DFT results

formula, symmetry, theory, unit-cell volume [Å³], number of formula units Z, volume per atom [Å³]
monoclinic barium silver tantalum selenide BaAgTaSe4, "P21/m, #11", r2SCAN+rVV10, 401.8, 2, 28.70